Computed values

Formula	Space group	Theory	Result
orthorhombic Ti2P	Pnma	r²SCAN	C11 287 GPa; C12 119 GPa; C13 75.2 GPa; C22 257 GPa; C23 105 GPa; C33 321 GPa
orthorhombic Pt2PdGa	Fmmm	r²SCAN	C44 59.4 GPa; C55 83.9 GPa; C66 83.3 GPa
Mg30MnVO32	P4/mmm	r2SCAN+U	C11 311 GPa; C12 95.2 GPa; C13 95.3 GPa; C33 311 GPa; C44 149 GPa; C66 149 GPa
V2Mo3Cr2	C2/m	r²SCAN	C11 364 GPa; C12 86.4 GPa; C13 97.0 GPa; C22 379 GPa; C23 73.0 GPa; C33 313 GPa
triclinic C15H10ClNO2	P-1	r2SCAN+rVV10	C11 21.6 GPa; C12 10.4 GPa; C13 6.6 GPa; C22 21.8 GPa; C23 9.4 GPa; C33 27.7 GPa
hexagonal Y2RuAl3	P63/mmc	r²SCAN	C11 172 GPa; C12 63.0 GPa; C13 65.5 GPa; C33 212 GPa; C44 78.8 GPa
LaAuZn	Pnma	r²SCAN	C11 67.0 GPa; C12 49.0 GPa; C13 45.9 GPa; C22 135 GPa; C23 70.9 GPa; C33 110 GPa
HfZr12In3	P4/mmm	r²SCAN	C11 134 GPa; C12 81.8 GPa; C13 77.1 GPa; C33 141 GPa; C44 69.4 GPa; C66 72.7 GPa
tetragonal AgCuAsO4	I-4	r²SCAN	C11 188 GPa; C12 86.6 GPa; C13 49.6 GPa; C33 48.2 GPa; C44 21.9 GPa; C66 31.3 GPa
Ag2V2O7	C2/m	r²SCAN	C46 20.0 GPa
C14H10N2O4PtS4	P-1	r2SCAN+rVV10	C11 38.7 GPa; C12 18.1 GPa; C13 38.1 GPa; C22 20.4 GPa; C23 21.9 GPa; C33 70.6 GPa
monoclinic La3SbAsO	P21/m	r2SCAN+rVV10	C46 1.3 GPa
Mo4CrSi3	I4/mcm	r²SCAN	C11 426 GPa; C12 163 GPa; C13 132 GPa; C33 390 GPa; C44 119 GPa; C66 148 GPa
monoclinic BaSr3Cu2	C2/m	r2SCAN+rVV10	C11 24.5 GPa; C12 9.6 GPa; C13 7.8 GPa; C22 39.9 GPa; C23 9.4 GPa; C33 26.1 GPa
monoclinic C4H7KO6	Cc	r2SCAN+rVV10	C46 -3.7 GPa
orthorhombic La2Rh4IrB4	Fmmm	r²SCAN	C11 367 GPa; C12 123 GPa; C13 107 GPa; C22 299 GPa; C23 147 GPa; C33 342 GPa
rhombohedral CaGa2Bi2	R-3m	r2SCAN+rVV10	C11 84.6 GPa; C12 24.7 GPa; C13 27.4 GPa; C33 64.8 GPa; C44 27.0 GPa; C14 12.1 GPa
orthorhombic Ni2RhP	Cmcm	r²SCAN	C11 316 GPa; C12 200 GPa; C13 193 GPa; C22 367 GPa; C23 184 GPa; C33 293 GPa
monoclinic Ba2Pd6SnSb	C2/m	r²SCAN	C44 34.6 GPa; C55 23.6 GPa; C66 36.6 GPa; C15 -14.6 GPa; C25 -16.7 GPa; C35 -13.8 GPa
monoclinic BaSrSiSe4	P21/m	r2SCAN+rVV10	C44 17.0 GPa; C55 21.4 GPa; C66 12.1 GPa; C15 -14.2 GPa; C25 0.0 GPa; C35 -2.7 GPa
LaCo2SbN	Cmcm	r²SCAN	C44 60.0 GPa; C55 78.9 GPa; C66 62.4 GPa
monoclinic Na2Cu(SO4)2·2H2O	P21/c	r²SCAN	C44 23.8 GPa; C55 29.7 GPa; C66 20.3 GPa; C15 1.6 GPa; C25 3.1 GPa; C35 8.3 GPa
rhombohedral InAlCr2O6	R3	r2SCAN+U	C11 383 GPa; C12 167 GPa; C13 146 GPa; C33 331 GPa; C44 119 GPa; C14 -1.2 GPa
monoclinic Sr2Ag2ZrS5	C2/m	r²SCAN	C46 -2.0 GPa